DFT results

crystal  symmetry  system  functional  remark  result
Sr5Mn2N6  C2/c, No. 15  -  HSE  -  calculated least direct gap 1.59 eV
BaMo4O8(PO4)2  I-42m, No. 121  Mo_i defect  HSE  -  transition level above valence band (+1/-1) 1.67 eV; transition level below conduction band (+1/-1) 1.55 eV; transition level above valence band (-1/-2) 2.92 eV; transition level below conduction band (-1/-2) 0.30 eV
melt-quenched amorphous La0.2Al0.2O0.6  -  V_O defect  HSE  this method missed its lab check; a learned potential made the glass; often inside a band  standard deviation over sites of the vertical level above valence band (charge -1 to -2) 0.13 eV
silver orthotellurate  R-3, No. 148  n-type conduction  HSE06 with spin–orbit coupling  -  Seebeck coefficient at 900 K (doping 1e+18 per cm³) -537 μV/K; Seebeck coefficient at 900 K (doping 1e+19 per cm³) -347 μV/K; Seebeck coefficient at 900 K (doping 1e+20 per cm³) -164 μV/K
hexagonal-diamond germanium  -  +1.5% shear strain between [0001] and [11-20]  r²SCAN  -  lowest optical phonon at the zone centre (negative if imaginary) 58.47 cm⁻¹
CdGaAsS  R3m  at 600 K  r²SCAN  -  frequency below which heat is carried (50%) 45 cm-1; frequency below which heat is carried (90%) 104 cm-1
Y5Mo2O12  C2/m, No. 12  -  HSE  -  calculated least direct gap 1.37 eV
Y5Ni2Bi  I4/mcm  -  r²SCAN  -  states at the Fermi level 0.85 per eV per atom